Calculated properties

* rhombohedral La₂SnBr₂ (lanthanum tin bromide) (R3̄m): rev-vdW-DF2 cell volume (hexagonal axes) 530.5 Å³, number of atoms in the cell 15